DFT results

Mg2NiSn2 (C2/m)
functional: r2SCAN
imaginary part of the dielectric constant due to interband transitions at 0.5 eV: 45
imaginary part of the dielectric constant due to interband transitions at 0.75 eV: 36
imaginary part of the dielectric constant due to interband transitions at 1 eV: 30
imaginary part of the dielectric constant due to interband transitions at 1.25 eV: 25
imaginary part of the dielectric constant due to interband transitions at 1.5 eV: 23
imaginary part of the dielectric constant due to interband transitions at 2 eV: 28

VCoAl (Cmcm)
functional: r2SCAN
imaginary part of the dielectric constant due to interband transitions at 3 eV: 18
imaginary part of the dielectric constant due to interband transitions at 5 eV: 10

Sc$_2$InN (P6$_3$/mmc)
functional: r2SCAN
imaginary part of the dielectric constant due to interband transitions at 3 eV: 9.8
imaginary part of the dielectric constant due to interband transitions at 5 eV: 8.2

Sr$_3$Pd$_3$In$_8$ (Immm)
functional: r2SCAN
imaginary part of the dielectric constant due to interband transitions at 0.5 eV: 43
imaginary part of the dielectric constant due to interband transitions at 0.75 eV: 33
imaginary part of the dielectric constant due to interband transitions at 1 eV: 32
imaginary part of the dielectric constant due to interband transitions at 1.25 eV: 32
imaginary part of the dielectric constant due to interband transitions at 1.5 eV: 29
imaginary part of the dielectric constant due to interband transitions at 2 eV: 22